DFT results

monoclinic B4NPAs2 [Pm, monoclinic] | GFN1-xTB (tight binding) | unit cell volume (Z = 1): 87.69 Å³ | volume per atom: 10.96 Å³